First-principles data

InNiRuSc (No. 216); BLYP; unit cell volume 270.7 Å³; number of atoms in the cell 16
F₇GeTl₃ (No. 127); PET-MAD-S 1.6 (machine-learned potential); unit cell volume 375.8 Å³; number of atoms in the cell 22
Al₆NbTa (No. 5); PBEsol; unit cell volume 748.2 Å³; number of atoms in the cell 48; volume per atom 15.59 Å³
BTe (P63/mmc); optB86b-vdW; unit cell volume (Z = 4) 166.2 Å³
Br₂CsF₁₂Rb (No. 166); PET-MAD-S 1.6 (machine-learned potential); volume of the unit cell (hexagonal axes, 48 atoms) 836.8 Å³; volume per atom 17.43 Å³
LiAl3H (P4/nmm); r2SCAN; unit cell volume (Z = 2) 135.2 Å³
La2Ru3Zn (R-3m); r2SCAN; unit cell volume (hexagonal axes, 18 atoms) 341.6 Å³; volume per atom 18.98 Å³
SSbSc₂ (No. 166); r2SCAN; volume of the conventional unit cell (hexagonal axes) 255.5 Å³; number of atoms in the cell 12